Computed values

Within r2SCAN+rVV10 shifted to the HSE06 gap, ordered Mg0.5Hg0.5Te (P3m1) is found to have a static index of refraction (electronic only) of 3.23, a clamped-ion dielectric permittivity ε(∞) of 10.4, a n(589 nm) of 4.37, a Δn (long-wavelength limit) of 0.350, a birefringence (λ = 589 nm) of 0.820 and an optical absorption edge at 1 μm⁻¹ (direct transitions only) of 1.11 eV.
Ag2 Ba1 Se4 Si1 (I-42m) ((001) in-plane biaxial strain of +1.5%) was studied in HSE06, where its relative change in the (001) interplanar spacing equals -1.985 %.
Within r2SCAN, Sc3 Te1(001) surface (Cmcm) (ScTe termination above Sc and, on the other side, Sc termination above Sc) is found to have a mean specific surface energy of 1.07 J/m2 and a half the trace of the mean surface stress tensor (tensile positive) of 1.1 N/m.
Within GFN1-xTB (tight binding), C1 Si7 (P-4m2) (under 15 GPa) is found to have an electronic DOS in a window of about ±0.2 eV centered on the Fermi energy of 0.051 states/eV per atom.
Within r2SCAN, K3 Nb2 O8 Tm1 (P-3m1) is found to have an in-plane (ab) hole effective mass of 3.7 mₑ and a hole effective mass along [001] of 4.4 mₑ.
Ta2AgAl3 (P63/mmc) was studied in r2SCAN, where its ΔEf equals -0.27 eV atom⁻¹.
Cu2 Ga2 Ge1 (P-3m1) was studied in MACE-MPA-0 (machine-learned potential), where its minimum optical phonon frequency ω_min at the Γ point (imaginary modes negative) equals 50.62 cm^-1.
Within PBEsol, Ca2SeTe (R3m) is found to have an average volume per atom of 38.4 A^3/atom.
Within OFR2, PdZn2Al (P63/mmc) is found to have a ΔEf of -0.39 eV atom⁻¹.
Al6 Ca2 Zn3 (P-62m) was studied in anisotropic Eliashberg theory in r2SCAN, where its anisotropic Eliashberg Tc (r2SCAN, with any spin-orbit correction) equals 0.0 K.
Va_Ge in ordered BeGeAs1.5P0.5 (C2) was studied in r2SCAN with HSE06 band edges (remark: further charges may be stable), where its no. of unpaired e⁻ (charge +1) equals 1 and its no. of unpaired e⁻ (charge 0) equals 0.00.
Within revPBE, B3 BeTe is found to have an elastic stiffness coefficient c33 of 92.6 GPa, an elastic stiffness coefficient c44 of 47.8 GPa and an elastic stiffness coefficient c66 of 47.8 GPa.
Within HSE06 with r2SCAN's spin-orbit shift, HfNBr on SnSe2 is found to have a computed energy gap of SnSe2 of 1.45 eV and a computed energy gap of HfNBr of 2.97 eV.
Within r2SCAN, Ba1 Mg1 O2 (P3121) is found to have a ΔEf of -2.81 eV atom⁻¹.
Within TM, FeSb2O6 (P42/mnm) is found to have a net magnetic moment μ of 0.46 μB per atom.
Within r2SCAN + spin-orbit coupling, free holes in Mo1 N2 Zn1 (P63/mmc) (remark: The undoped crystal's own electrons and holes change the coefficient by 10 μV/K or more up to 10¹⁹ per cm³ at 600 K and up to 10¹⁹ at 900 K, and the second set's often at heavier doping and lower temperature too. Those values, of which some even have their sign reversed, hang on the gap, and on giving electrons and holes the same relaxation time. r2SCAN usually makes a gap too narrow. HSE06 gives these bands a gap of 0.98 eV) is found to have a Seebeck coefficient (1e+18 cm⁻³ doping, 300 K) of 459 uV/K, a Seebeck coefficient (1e+19 cm⁻³ doping, 300 K) of 264 uV/K, a Seebeck coefficient (1e+20 cm⁻³ doping, 300 K) of 99 uV/K and a Seebeck coefficient (1e+21 cm⁻³ doping, 300 K) of 22 uV/K.
Sc1 Zr5 (P-62m) was studied in r2SCAN, where its Sc 3d PDOS at EF (states/eV/Sc atom) equals 0.41 and its Zr 4d PDOS at EF (states/eV/Zr atom) equals 0.59.
Within HSE06, Ba2 Ga1 S5 Sb1 (Pnma) is found to have a computed smallest direct band-gap energy Eg,dir of 3.06 eV, a computed band gap with SOC of 2.99 eV and a computed direct band gap with SOC of 2.99 eV.
Rb3 S4 Ta1 (Pnma) was studied in r2SCAN+rVV10, where its average on-site force constant of Rb equals 30 N/m, its average on-site force constant of Ta equals 462 N/m and its average on-site force constant of S equals 127 N/m.
Ag(111) on SrF2(110) (fluorite structure) was studied in r2SCAN+rVV10 with HSE06 band edges, where its Schottky barrier Φn equals 4.33 eV.
La5RhBi2 (Pnma) was studied in r2SCAN+rVV10, where its formation energy relative to the convex hull equals 0.0 meV/atom, its cohesive energy of the solid equals 4.92 eV atom⁻¹, its ρ equals 7.90 g/cm³ and its DFT+SOC formation energy equals -0.903 eV atom⁻¹.
Within HSEsol, Ba1 Mg16 Te32 Zn15 (F222) is found to have a computed smallest direct band-gap energy Eg,dir of 2.50 eV.
Within r2SCAN+rVV10, P1 Sb1 Sn1 Zn1 (Cc) is found to have a formation energy relative to the convex hull of 24 meV/atom, a cohesive energy of the solid of 3.02 eV atom⁻¹, a ρ of 5.31 g/cm³ and a DFT+SOC formation energy of -0.149 eV atom⁻¹.
Within r2SCAN + spin-orbit coupling, La1 P1 S4 (P21/m) is found to have a band gap Eg including spin-orbit coupling (r2SCAN) of 1.75 eV.
Within HSE06 + spin-orbit coupling, electrons as charge carriers in N4 Sr4 Zr1 (P-1) is found to have a Seebeck coefficient (1e+18 cm⁻³ doping, 300 K) of -370 uV/K, a Seebeck coefficient (1e+19 cm⁻³ doping, 300 K) of -183 uV/K and a Seebeck coefficient (1e+20 cm⁻³ doping, 300 K) of -56 uV/K.
Within r2SCAN, Ag1 F6 Ir1 Rb1 (C2) is found to have a computed smallest direct band-gap energy Eg,dir of 0.56 eV.
N on Te's site in Zn8TeSe7 (F-43m) (in the growth that favours it most) was studied in r2SCAN with HSE06 band edges, where its formation energy (charge +1, Fermi level at VBM) equals 2.94 eV, its formation energy (charge 0, Fermi level at VBM) equals 2.25 eV and its formation energy (charge -1, Fermi level at VBM) equals 2.35 eV.
Holes in Ba2OI2 (Ibam) was studied in r2SCAN + spin-orbit coupling, where its max. power factor/τ (T = 300 K) equals 6.5 ×10¹⁰ W/(m K² s), its max. power factor/τ (T = 600 K) equals 13 ×10¹⁰ W/(m K² s) and its max. power factor/τ (T = 900 K) equals 16 ×10¹⁰ W/(m K² s).
Within r2SCAN, C3 Ta1 Ti2 (Pnma) (remark: metallic, and in good metals electrons carry most of the heat) is found to have a bulk modulus divided by modulus of rigidity of 1.31, a longitudinal acoustic velocity of 8.42 km/s, a shear wave velocity of 5.18 km/s, a Debye-averaged speed of sound of 5.71 km/s, a Debye temperature θD of 777 K and a minimum phonon thermal conductivity of 2.2 W/(m K).
Within r2SCAN, Pd1 Pt4 Zn5 (P4/mmm) is found to have an Im ε_inter at ħω = 0.5 eV of 18, an Im ε_inter at ħω = 0.75 eV of 14, an Im ε_inter at ħω = 1 eV of 15, an Im ε_inter at ħω = 1.25 eV of 12, an Im ε_inter at ħω = 1.5 eV of 13 and an Im ε_inter at ħω = 2 eV of 13.
Within PBEsol+DMFT, CoPd2Zn (P4mm) (+1.5% biaxial strain in the (001) plane, other dimensions held) is found to have a long-time d-shell moment in the paramagnet (maximum over sites) of 1.612 μ_B and a largest instantaneous d-shell moment m_inst of 1.834 μ_B.
CoGeS (P21/c) was studied in r2SCAN, where its principal component of the electric field gradient at the cobalt site equals -5.25 ×10²¹ V/m², its quadrupole asymmetry parameter for cobalt equals 0.18, its magnitude of CQ(Co) equals 53.3 MHz, its highest nuclear quadrupole resonance frequency of cobalt equals 11.4 MHz, its principal component of the electric field gradient at the germanium site equals 12.5 ×10²¹ V/m² and its quadrupole asymmetry parameter for germanium equals 0.66.